First-principles data

With PET-OMat-S (machine-learned potential), we obtain for Ag2GeS4Sr (space group I222) a conventional cell volume (Z = 2) of 371.5 Å³.
With r2SCAN+D3(BJ), we obtain for BiSbSeTe2 (space group C2/m) a cell volume V (Z = 4) of 640.4 Å³.
With r²SCAN, we obtain for CsLi3S2 (space group C2/m) a unit-cell volume of 527.3 Å³ and a number of formula units Z of 4.
Calculations on Cd3Hg2Se4Te (space group Imm2) with r²SCAN yield a conventional cell volume of 607.6 Å³ and a number of formula units Z of 2.
Calculations on AsB5GaN5 (space group P3m1) with rev-vdW-DF2 yield a unit cell volume of 114.4 Å³ and a number of atoms in the cell of 12.
With PBEsol, we obtain for Cl2INa (space group C2/c) a volume of the conventional unit cell (16 atoms) of 479.8 Å³.
With optB88-vdW, we obtain for CaCuSbSr (space group I-4m2) a cell volume V (8 atoms) of 222.7 Å³.
With PET-OMat-S+D3(BJ) (machine-learned potential), we obtain for S7SeSn2Ti2 (space group P3m1) a cell volume V of 250.8 Å³ and a number of atoms in the cell of 12.
With r²SCAN, we obtain for MgYAl4 (space group P-3m1) a cell volume V (Z = 2) of 230.7 Å³.
With r²SCAN, we obtain for Ga2HfZr2 (space group P4/mbm) a unit cell volume (Z = 2) of 196.7 Å³ and a volume per atom of 19.67 Å³.
Calculations on Al2Mn3PdZr2 (space group P3m1) with HSE06 yield a conventional cell volume (Z = 1) of 143.9 Å³ and a volume per atom of 17.99 Å³.
Calculations on Ca5Ir3S12 (space group P-62m) with PBEsol yield a unit cell volume (Z = 1) of 389.7 Å³.
Calculations on Al4AsP2Sb (space group Amm2) with PET-OMat-S (machine-learned potential) yield a cell volume V of 378.6 Å³ and a number of formula units Z of 2.
With PBE, we obtain for GeMg2N4Si (space group Pc) a conventional cell volume of 182.9 Å³ and a number of formula units Z of 2.
Calculations on rock-salt AsLa (space group Fm-3m) with PBE+D3(BJ) yield a conventional cell volume (8 atoms) of 231.0 Å³.
With r²SCAN, we obtain for Ca9La6Os2Sr3 (space group P-6m2) a unit cell volume of 837.6 Å³ and a number of atoms in the cell of 20.
Calculations on Cd3MgO6Sn2 (space group P4mm) with rVV10 yield a unit cell volume of 202.1 Å³ and a number of formula units Z of 1.
With PET-MAD-S 1.6 (machine-learned potential), we obtain for BaAu3Si (space group R3m) a volume of the unit cell (hexagonal axes) of 351.9 Å³ and a number of formula units Z of 3.
Calculations on CuKTb2Te4 (space group Cmcm) with r²SCAN yield a unit cell volume (Z = 4) of 1010 Å³ and a volume per atom of 31.56 Å³.
Calculations on CdInRh2 (space group Fm-3m) with MACE-MPA-0 (machine-learned potential) yield a cell volume of 270.9 Å³ and a number of atoms in the cell of 16.
With PBEsol, we obtain for Ba4Ca4Cd3Zn (space group Cm) a unit cell volume (24 atoms) of 935.1 Å³.
Calculations on PtSSi (space group P213) with r2SCANh yield a unit-cell volume (12 atoms) of 194.0 Å³.
With LDA+SOC, we obtain for HgCd3Te4 (space group Amm2) a volume of the conventional unit cell (16 atoms) of 527.8 Å³.
With r2SCAN+rVV10, we obtain for SSn2Te (space group R-3m) a unit-cell volume (hexagonal axes) of 664.1 Å³ and a number of atoms in the cell of 24.